According to r²SCAN, KNaNpO3 (C2/m) has a density of 6.03 g cm⁻³, a decomposition energy ΔE_d (compound minus competing phases) of -11 meV per atom and a cohesive energy per atom of 5.11 eV/atom.
At the r2SCAN+U level, Ba2UPuO6 (I4/m) shows a density of 8.24 g cm⁻³.
According to r²SCAN, MnCo2Ga4 (P4/mmm) has a density of 7.85 g cm⁻³, a decomposition energy ΔE_d (compound minus competing phases) of 31 meV per atom, a cohesive energy per atom of 3.62 eV/atom and a density of states at the Fermi level of 0.34 per eV per atom.
At the r2SCAN+rVV10 level, amorphous Ta73Ti19Zr8 oxide (remark: a learned potential made the glass) shows a density of 6.87 g cm⁻³.
According to r²SCAN, Ti2FeB6 (R-3m) has a density of 4.724 g cm⁻³, a nearest-neighbor distance averaged over all atoms of 1.943 Å, a lattice parameter a of 5.215 Å, a unit-cell edge length c of 9.689 Å and a mean distance between the iron site and the 12 closest atoms of 2.372 Å.
At the r²SCAN level, BaNd2Mn2O7 (I4/mmm) shows a density of 6.90 g cm⁻³, a decomposition energy ΔE_d (compound minus competing phases) of 5 meV per atom and a density of states at the Fermi level of 0.08 per eV per atom.
At the r²SCAN level, LaPd2SbAs (P4/nmm) shows a density of 8.53 g cm⁻³.
According to r2SCAN+U+rVV10, Lu2Cu2O5 (Pna21) has a density of 8.33 g cm⁻³ and a decomposition energy ΔE_d (compound minus competing phases) of 22 meV per atom.
According to r²SCAN, WFeSi (F-43m) has a density of 10.62 g cm⁻³ and a cohesive energy per atom of 5.93 eV/atom.
According to r²SCAN, Mo4B (P42/mnm) has a density of 9.61 g cm⁻³, a decomposition energy ΔE_d (compound minus competing phases) of 63 meV per atom, a cohesive energy per atom of 5.89 eV/atom and a density of states at the Fermi level of 0.70 per eV per atom.
At the r²SCAN level, La4FeIn (Immm) shows a density of 6.61 g cm⁻³.
According to r²SCAN, tetragonal dimolybdenum nitride has a density of 9.50 g cm⁻³, a decomposition energy ΔE_d (compound minus competing phases) of 42 meV per atom and a density of states at the Fermi level of 0.68 per eV per atom. As measured, it has a density of 9.3 g/cm³ (β, tetragonal).
At the r²SCAN level, CaLaFe4Pb4 (P4/mmm) shows a density of 8.769 g cm⁻³, a nearest-neighbor distance averaged over all atoms of 2.838 Å, a lattice parameter a of 4.304 Å, a unit-cell edge length c of 12.59 Å and a mean distance between the lead site and the 4 closest atoms of 2.699 Å.
At the r²SCAN level, Zr3CoAl5 (P-3m1) shows a density of 5.08 g cm⁻³, a decomposition energy ΔE_d (compound minus competing phases) of -4 meV per atom, a cohesive energy per atom of 5.00 eV/atom and a density of states at the Fermi level of 0.50 per eV per atom.
At the r²SCAN level, Fe6Co2Al (R-3) shows a density of 7.59 g cm⁻³, a decomposition energy ΔE_d (compound minus competing phases) of 40 meV per atom, a cohesive energy per atom of 4.71 eV/atom and a density of states at the Fermi level of 0.39 per eV per atom.
At the r²SCAN level, SrAgRhH6 (F-43m) shows a density of 5.293 g cm⁻³, a nearest-neighbor distance averaged over all atoms of 1.859 Å, a lattice parameter a of 7.256 Å and a mean distance between the strontium site and the 12 closest atoms of 2.570 Å.